First-principles data

Mg4SSeTe2 [P3m1]
functional: DFT (LDA)
cell volume: 220.7 Å³
number of formula units Z: 1
volume per atom: 27.58 Å³

rhombohedral Rb3UPu3S8 [R-3m, No. 166]
functional: r²SCAN+rVV10
cell volume (hexagonal axes, 45 atoms): 1350 Å³